DFT results

At the HSE06+SOC level, n-type carriers in Zn2Sn2SbAs3 (space group C2) shows a (PF/τ)_max (300 K, abs(S) ≥ 100 μV/K) of 0.76 ×10¹⁰ W/(m K² s) and a (PF/τ)_max (600 K, abs(S) ≥ 100 μV/K) of 13 ×10¹⁰ W/(m K² s).

At the DFT (r2SCAN) level, SrIrIO6 (space group P312) shows an electric field gradient (EFG) Vzz at strontium nuclei of -6.04 ×10²¹ V/m², a ηQ(Sr) of 0.00, a Sr quadrupolar coupling constant CQ (absolute value) of 44.5 MHz, a highest nuclear quadrupole resonance frequency of strontium of 7.42 MHz, an electric field gradient (EFG) Vzz at iodine nuclei of 10.1 ×10²¹ V/m² and a ηQ(I) of 0.00.

At the DFT (LDA) level, NaAg2ScCl6 (space group R3) (remark: doubtful) shows a me* of 2.55 m0.

At the DFT (PBEsol) level, a neutral In antisite on the Sn site (In_Sn) (site 1 of 3) in La2Pd3InSn4 (space group P-4m2) (30 atoms per supercell, pure elements as reference) shows a defect formation enthalpy ΔHf of 0.18 eV.

At the DFT (r2SCAN) level, wurtzite-stannite Cu2CdGeS4 (space group Pmn21) shows an electron effective mass along [001] of 0.16 m0, an electron effective mass along a of 0.18 m0 and an electron effective mass along [010] of 0.18 m0.

At the SCAN level, cubic perovskite potassium niobate shows a G_iso of 126 GPa, an orientation-averaged Young's modulus of 311 GPa, an orientation-averaged Poisson's ratio of 0.237, an elastic constant C11 of 427 GPa, an elastic constant C12 of 82.1 GPa and an elastic constant C13 of 82.1 GPa. When it is measured, the C11 is 255 GPa (cubic perovskite) and the C12 is 80 GPa (cubic perovskite).

At the hybrid DFT (HSE06) level, Cu migration by the interstitial mechanism in ZrO2 (space group P21/c) (monoclinic, charge +2, unpaired electrons: 1) shows a 3D migration barrier of 2.87 eV.

According to DFT (r2SCAN), SrAg (space group Pnma) has a K0 of 30 GPa.

According to G0W0 from r²SCAN (with r²SCAN's spin-orbit coupling added), LuGaO3 (space group P63cm) has a calculated minimum direct band gap (G0W0+SOC) of 5.04 eV and a smallest vertical gap minus band gap by single-shot GW including spin-orbit effects of 0.00 eV.

At the MACE-MPA-0 (machine-learned potential) level, InAl5P3Sb3 (space group P3m1) shows a lowest zone-center optical phonon frequency (negative if imaginary) of 31.12 cm-1.

According to DFT (r2SCAN), ScAl3N4 (space group Cm) has a distance to the convex hull of 157 meV per atom, an atomisation energy per atom of 5.86 eV per atom and a D_calc of 3.33 g/cm^3.

According to r²SCAN+rVV10, K2FeGeTe4 (space group I-42m) has a magnetization M of 0.50 μB per atom.

According to DFT (r2SCAN), Zr3Zn2 (space group C2/m) has a plasma frequency of 2.01 eV, a square root of the mean-square Fermi velocity of 2.26 ×10⁵ m/s, a product of resistivity and mean free path of 29.4 ×10⁻¹⁶ Ω m², a minimum plasma frequency of 1.79 eV, a max. plasma freq. of 2.26 eV and a ρ × λ (best axis) of 24.5 ×10⁻¹⁶ Ω m².

At the DFT (r2SCAN) level, Sr2CaZn4Ga3 (space group P-4m2) shows an electric field gradient (EFG) Vzz at strontium nuclei of 3.02 ×10²¹ V/m², a ηQ(Sr) of 0.63, a Sr quadrupolar coupling constant CQ (absolute value) of 22.3 MHz, a highest nuclear quadrupole resonance frequency of strontium of 3.59 MHz, an electric field gradient (EFG) Vzz at calcium nuclei of 2.51 ×10²¹ V/m² and a ηQ(Ca) of 0.00.

At the DFT (r2SCAN) level, CuAsS (space group P-3m1) (on the lattice of CuAsSe) (remark: without LO-TO splitting) shows a highest-frequency Γ mode without LO–TO splitting of 333 cm-1.

According to DFT (r2SCAN), Sr3O2 (space group I4/mmm) has a volume of 22.3 A^3/atom.